Simulation summary

antiperovskite Ti3AlN by DFT-r2SCAN -> ΔE_hull 55 meV per atom, atomization energy per atom 5.52 eV/atom, DOS(EF) 0.78 per eV per atom, bare linear specific-heat coefficient γb 9.15 mJ/(mol K²), mass density 4.41 g/cm^3
Ge1 Mn1 V1 (P-62m) by DFT-r2SCAN -> ΔE_hull 29 meV per atom, atomization energy per atom 4.20 eV/atom, DOS(EF) 0.46 per eV per atom, bare linear specific-heat coefficient γb 3.24 mJ/(mol K²), mass density 6.95 g/cm^3
Cl1 Ir1 La2 (R-3m) by r²SCAN+rVV10 -> ΔE_hull 0.0 meV per atom, atomization energy per atom 5.86 eV/atom, DOS(EF) 0.33 per eV per atom, bare linear specific-heat coefficient γb 3.08 mJ/(mol K²), mass density 7.51 g/cm^3, DFT+SOC formation energy -1.498 eV/atom
CsRbIn2Pb2 (P4mm) by DFT-r2SCAN -> ΔE_hull 8 meV per atom, atomization energy per atom 2.29 eV/atom, DOS(EF) 0.23 per eV per atom, bare linear specific-heat coefficient γb 3.18 mJ/(mol K²), mass density 6.10 g/cm^3, DFT+SOC formation energy -0.336 eV/atom
Bi1 Si2 Ti5 (I4/mcm) by DFT-r2SCAN -> ΔE_hull 25 meV per atom, atomization energy per atom 4.98 eV/atom, DOS(EF) 0.84 per eV per atom, bare linear specific-heat coefficient γb 15.76 mJ/(mol K²), mass density 6.19 g/cm^3, DFT+SOC formation energy -0.591 eV/atom
Bi2 In2 K3 (Immm) by r²SCAN+rVV10 -> ΔE_hull 32 meV per atom, atomization energy per atom 2.30 eV/atom, DOS(EF) 0.23 per eV per atom, bare linear specific-heat coefficient γb 3.78 mJ/(mol K²), mass density 4.66 g/cm^3, DFT+SOC formation energy -0.415 eV/atom
Ba1 Cu2 Si1 (P6_3/mmc) by DFT-r2SCAN -> ΔE_hull 0.0 meV per atom, atomization energy per atom 3.92 eV/atom, DOS(EF) 0.38 per eV per atom, bare linear specific-heat coefficient γb 3.60 mJ/(mol K²), mass density 5.72 g/cm^3
C1 Ru2 Si1 Y1 (Cmcm) by DFT-r2SCAN -> ΔE_hull 0.0 meV per atom, atomization energy per atom 6.49 eV/atom, DOS(EF) 0.45 per eV per atom, bare linear specific-heat coefficient γb 5.30 mJ/(mol K²), mass density 7.36 g/cm^3
Mo1 Rh6 Zn1 (P4/mmm) by DFT-r2SCAN -> ΔE_hull 18 meV per atom, atomization energy per atom 5.20 eV/atom, DOS(EF) 0.86 per eV per atom, bare linear specific-heat coefficient γb 16.16 mJ/(mol K²), mass density 11.66 g/cm^3
Ge3 Hf1 Ir4 La2 (P-4m2) by DFT-r2SCAN -> ΔE_hull 15 meV per atom, atomization energy per atom 6.36 eV/atom, DOS(EF) 0.40 per eV per atom, bare linear specific-heat coefficient γb 9.5 mJ/(mol K²), mass density 12.38 g/cm^3, DFT+SOC formation energy -0.910 eV/atom
LaY5Rh6 (Immm) by DFT-r2SCAN -> ΔE_hull 41 meV per atom, atomization energy per atom 5.59 eV/atom, DOS(EF) 0.51 per eV per atom, bare linear specific-heat coefficient γb 14.4 mJ/(mol K²), mass density 8.13 g/cm^3
Ca2Pd2As (Immm) by DFT-r2SCAN -> ΔE_hull 80 meV per atom, atomization energy per atom 3.95 eV/atom, DOS(EF) 0.22 per eV per atom, bare linear specific-heat coefficient γb 2.60 mJ/(mol K²), mass density 5.86 g/cm^3
In5 La4 Pt2 (P2/m) by DFT-r2SCAN -> ΔE_hull 84 meV per atom, atomization energy per atom 4.38 eV/atom, DOS(EF) 0.70 per eV per atom, bare linear specific-heat coefficient γb 18.0 mJ/(mol K²), mass density 8.30 g/cm^3, DFT+SOC formation energy -0.822 eV/atom
Au1 Cu4 Pd1 (P2_1/m) by DFT-r2SCAN -> ΔE_hull 38 meV per atom, atomization energy per atom 3.91 eV/atom, DOS(EF) 0.27 per eV per atom, bare linear specific-heat coefficient γb 3.84 mJ/(mol K²), mass density 11.8 g/cm^3, DFT+SOC formation energy -0.068 eV/atom
Ba2IrInN (P4/mmm) by r²SCAN+rVV10 -> ΔE_hull 99 meV per atom, atomization energy per atom 4.46 eV/atom, DOS(EF) 0.47 per eV per atom, bare linear specific-heat coefficient γb 5.55 mJ/(mol K²), mass density 7.46 g/cm^3, DFT+SOC formation energy -0.564 eV/atom
Au4 Ga2 Sr3 (C2/m) by DFT-r2SCAN -> ΔE_hull 5 meV per atom, atomization energy per atom 3.49 eV/atom, DOS(EF) 0.53 per eV per atom, bare linear specific-heat coefficient γb 11.25 mJ/(mol K²), mass density 8.91 g/cm^3, DFT+SOC formation energy -0.752 eV/atom
Rh2 Si4 Y3 (C2/m) by DFT-r2SCAN -> ΔE_hull 57 meV per atom, atomization energy per atom 5.66 eV/atom, DOS(EF) 0.46 per eV per atom, bare linear specific-heat coefficient γb 9.90 mJ/(mol K²), mass density 5.77 g/cm^3
Al1 Bi1 Pd2 (P4/mmm) by DFT-r2SCAN -> ΔE_hull 123 meV per atom, atomization energy per atom 4.02 eV/atom, DOS(EF) 0.37 per eV per atom, bare linear specific-heat coefficient γb 3.44 mJ/(mol K²), mass density 10.39 g/cm^3, DFT+SOC formation energy -0.469 eV/atom
D03 Fe3Co by DFT-r2SCAN -> ΔE_hull 17 meV per atom, atomization energy per atom 4.79 eV/atom, DOS(EF) 0.32 per eV per atom, bare linear specific-heat coefficient γb 3.04 mJ/(mol K²), mass density 8.22 g/cm^3
Al6 Co1 Sr1 (P4/mmm) by DFT-r2SCAN -> ΔE_hull 129 meV per atom, atomization energy per atom 3.75 eV/atom, DOS(EF) 0.40 per eV per atom, bare linear specific-heat coefficient γb 7.52 mJ/(mol K²), mass density 3.39 g/cm^3
ScNi2Sn3 (I4/mmm) by DFT-r2SCAN -> ΔE_hull 106 meV per atom, atomization energy per atom 4.15 eV/atom, DOS(EF) 0.49 per eV per atom, bare linear specific-heat coefficient γb 6.90 mJ/(mol K²), mass density 7.21 g/cm^3, DFT+SOC formation energy -0.292 eV/atom
Sn1 Zn3 (P-1) by DFT-r2SCAN -> ΔE_hull 78 meV per atom, atomization energy per atom 1.84 eV/atom, DOS(EF) 0.25 per eV per atom, bare linear specific-heat coefficient γb 2.32 mJ/(mol K²), mass density 6.78 g/cm^3, DFT+SOC formation energy 0.080 eV/atom
Hf3 Ru2 Ta1 (P4/mmm) by DFT-r2SCAN -> ΔE_hull 52 meV per atom, atomization energy per atom 7.13 eV/atom, DOS(EF) 0.65 per eV per atom, bare linear specific-heat coefficient γb 9.18 mJ/(mol K²), mass density 14.22 g/cm^3, DFT+SOC formation energy -0.534 eV/atom
BaCa4Si3 (P4/mmm) by DFT-r2SCAN -> ΔE_hull 87 meV per atom, atomization energy per atom 3.52 eV/atom, DOS(EF) 0.47 per eV per atom, bare linear specific-heat coefficient γb 8.80 mJ/(mol K²), mass density 2.63 g/cm^3
Nb1 Sc2 Si2 (P4/mbm) by DFT-r2SCAN -> ΔE_hull 105 meV per atom, atomization energy per atom 5.48 eV/atom, DOS(EF) 0.35 per eV per atom, bare linear specific-heat coefficient γb 4.20 mJ/(mol K²), mass density 4.38 g/cm^3
Ga1 Pd2 Sr2 Zn1 (Ibam) by DFT-r2SCAN -> ΔE_hull 74 meV per atom, atomization energy per atom 3.26 eV/atom, DOS(EF) 0.54 per eV per atom, bare linear specific-heat coefficient γb 7.62 mJ/(mol K²), mass density 6.06 g/cm^3
Cr2 N6 Y3 (C2/m) by DFT-r2SCAN -> ΔE_hull 140 meV per atom, atomization energy per atom 5.61 eV/atom, DOS(EF) 0.45 per eV per atom, bare linear specific-heat coefficient γb 11.7 mJ/(mol K²), mass density 5.73 g/cm^3
Pt2 Zn1 (P2/m) by DFT-r2SCAN -> ΔE_hull 0.0 meV per atom, atomization energy per atom 4.73 eV/atom, DOS(EF) 0.48 per eV per atom, bare linear specific-heat coefficient γb 3.36 mJ/(mol K²), mass density 17.31 g/cm^3, DFT+SOC formation energy -0.427 eV/atom
Cu1 Ga1 Mn1 Pt1 (F-43m) by DFT-r2SCAN -> ΔE_hull 86 meV per atom, atomization energy per atom 4.32 eV/atom, DOS(EF) 0.32 per eV per atom, bare linear specific-heat coefficient γb 3.00 mJ/(mol K²), mass density 11.54 g/cm^3, DFT+SOC formation energy -0.396 eV/atom
Cl13 Rb2 (P-1) by r²SCAN+rVV10 -> ΔE_hull 90 meV per atom, atomization energy per atom 1.95 eV/atom, DOS(EF) 0.07 per eV per atom, bare linear specific-heat coefficient γb 2.6 mJ/(mol K²), mass density 2.31 g/cm^3
Ce2Sn5 (Cmmm) by DFT-r2SCAN -> ΔE_hull 0.0 meV per atom, atomization energy per atom 4.07 eV/atom, DOS(EF) 0.59 per eV per atom, bare linear specific-heat coefficient γb 9.80 mJ/(mol K²), mass density 7.60 g/cm^3, DFT+SOC formation energy -0.603 eV/atom; vs experimental value: Sommerfeld coefficient = 112 mJ/(mol K²) (single crystal, from above the ordering temperature)
As7 Ni12 Tb2 (P-6) by DFT-r2SCAN -> ΔE_hull 0.0 meV per atom, DOS(EF) 0.51 per eV per atom, bare linear specific-heat coefficient γb 25.2 mJ/(mol K²), mass density 9.02 g/cm^3